Calculated properties

R32 Ni3S2(01-12) on Pmmn Cu3Al(100), fit 4 / r2SCAN+rVV10 / work of separation W_sep 1.99 J/m² / shortest interatomic distance across the interface 2.33 angstrom / Φ(Ni3S2) − Φ(Cu3Al) 0.127 eV
IrO2(101) (P4_2/mnm)/Al4CO4(010) (Cmc2_1) interface / r2SCAN+rVV10 (remark: this method failed a lab check: work of separation) / work of separation W_sep 1.67 J/m²
Ga2O3(100) (C2/m)/GaAs(110) (F-43m) interface / r2SCAN+rVV10 / ideal work of separation 0.34 J/m² / shortest interatomic distance across the interface 3.00 angstrom / dipole-induced energy shift at the interface 0.52 eV
Ti2AlC(0001) (P6_3/mmc)/Cs(110) (Im-3m) interface / r2SCAN+rVV10 / work of separation W_sep 0.90 J/m² / shortest interatomic distance across the interface 3.61 angstrom / Φ(Ti2AlC) − Φ(Cs) 2.73 eV
Pt(111)–TaN(10−10) (tungsten carbide type) interface / r2SCAN+rVV10 (remark: this method failed its lab check) / work of separation W_sep 2.46 J/m² / Wad (capped at 2γ_metal) 2.46 J/m² / contact angle 80 °
F-43m AlP(110) on Pnma GdScO3(100) / r2SCAN+rVV10 / work of separation W_sep 2.03 J/m² / shortest interatomic distance across the interface 1.79 angstrom / dipole-induced potential shift at the interface 1.51 eV
LaSn3(100) (Pm-3m)/Y2MoO6(100) (C2/c) interface / r2SCAN+rVV10 (remark: this method failed a lab check: work of separation) / work of separation W_sep 1.33 J/m²
KZnF3(110) (Pm-3m)/InN(11-20) (P6_3mc) interface / r2SCAN+rVV10 / work of separation W_sep 1.17 J/m² / shortest interatomic distance across the interface 1.93 angstrom / dipole-induced potential shift at the interface 0.735 eV